[r2SCAN meta-GGA] Fe4Ni3PtSi16 in P-4m2: volume of the conventional unit cell (Z = 1) = 314.2 Å³
[r2SCAN meta-GGA] Ti6AgSn in P-6m2, hexagonal: volume of the conventional unit cell (Z = 1) = 141.8 Å³
[r2SCAN meta-GGA] TiTa2Al9 in Fmmm, orthorhombic: volume of the conventional unit cell = 751.0 Å³, number of atoms in the cell = 48
[r2SCAN meta-GGA] YbCuW2O8 in P2/c, monoclinic: volume of the conventional unit cell = 291.1 Å³, number of atoms in the cell = 24, volume per atom = 12.13 Å³
[MACE-MPA-0 (machine-learned potential)] MgZn3Se4 in Cm, monoclinic: volume of the conventional unit cell (16 atoms) = 394.2 Å³
[GAM] MgBr2 in Fm-3m, cubic: volume of the conventional unit cell (Z = 4) = 334.7 Å³
[r2SCAN meta-GGA] RhF3 in R-3c, rhombohedral: volume of the conventional unit cell (hexagonal axes, Z = 6) = 280.9 Å³
[r2SCAN meta-GGA] Nb2Se3 in P21/m, monoclinic: volume of the conventional unit cell = 206.3 Å³, number of formula units Z = 2
[r²SCAN+U] K2NiF5 in Cmc21, orthorhombic: volume of the conventional unit cell (32 atoms) = 520.6 Å³, volume per atom = 16.27 Å³
[r2SCAN meta-GGA] Sr4SnRuO8 in P4/mmm, tetragonal: volume of the conventional unit cell (14 atoms) = 199.8 Å³
[EAM (force field)] NiPtAl in Pnma, orthorhombic: volume of the conventional unit cell = 163.8 Å³, number of atoms in the cell = 12, volume per atom = 13.65 Å³
[r²SCAN+rVV10] Ba2SbI in R-3m, rhombohedral: volume of the conventional unit cell (hexagonal axes, 12 atoms) = 542.2 Å³
[GGA-PBEsol] ZnSb in P-1, triclinic: volume of the conventional unit cell = 100.6 Å³, number of formula units Z = 2, volume per atom = 25.15 Å³
[HSE06 hybrid DFT] Sr4AgAu3P2Sb2 in Imm2, orthorhombic: volume of the conventional unit cell (Z = 2) = 622.1 Å³
[r²SCAN+rVV10] TbSb2 in Cmce, orthorhombic: volume of the conventional unit cell (Z = 8) = 660.0 Å³, volume per atom = 27.50 Å³
[HSE06 hybrid DFT] Co2Ge in Fm-3m, cubic (remark: doubtful): volume of the conventional unit cell = 155.4 Å³, number of atoms in the cell = 12, volume per atom = 12.95 Å³